crystal; symmetry; case; theory; remark; result
Y4Te2SeS4; No. 12; -; r2SCAN+rVV10; -; "elastic constant (C44) 32.3 GPa; elastic constant (C55) 34.7 GPa; elastic constant (C66) 28.6 GPa; elastic constant (C15) -2.5 GPa; elastic constant (C25) -1.7 GPa; elastic constant (C35) -1.1 GPa"
GaMgSbSe; No. 31; -; HSE06; -; calculated band gap 1.6 eV
strontium tin sulfide Sr2SnS5; No. 18; 119Sn Mössbauer spectroscopy; r²SCAN; -; mean isomer shift against CaSnO3 or SnO2 1.33 mm/s
HgAg2GeS4; No. 7; -; r²SCAN; signs depend on the cell's orientation; "piezoelectric stress coefficient (e11) -0.49 C/m²; piezoelectric stress coefficient (e12) 0.36 C/m²; piezoelectric stress coefficient (e13) 0.34 C/m²; piezoelectric stress coefficient (e15) 0.06 C/m²; piezoelectric stress coefficient (e24) -0.07 C/m²; piezoelectric stress coefficient (e26) 0.26 C/m²"
M-type holmium orthotantalate; -; Ti dopant on a Ta site (TiTa); r2SCAN with HSE06 band edges; -; "zero phonon line (electron capture at charge 0) 4.61 eV; relaxation energy (electron capture at charge 0) 1.23 eV; mean phonon energy (electron capture at charge 0) 53 meV; lower bound on the Huang Rhys factor (electron capture at charge 0) 23.3; classical barrier to nonradiative capture (electron capture at charge 0) 2.31 eV; emission peak if radiative (electron capture at charge 0) 3.38 eV"
pyrite-type CdS2; No. 205; self-localized electron; r²SCAN; -; "trapping energy 0.65 eV; level below conduction band 1.68 eV; distortion energy 1.03 eV; hopping barrier 0.60 eV"
Y7WMo8F48; R-3; -; r2SCAN+U; the magnetic order is undecided; "largest atomic moment 1.76 μB; magnetisation 0.23 T; lead of parallel spins over the best other order -7 meV per magnetic atom"
GaBP2; No. 8; -; r²SCAN; -; mean electron mass 0.37 m_e